First-principles data

TiNi3Al2 (P-3m1); r2SCAN; atomic volume 12 Å³ per atom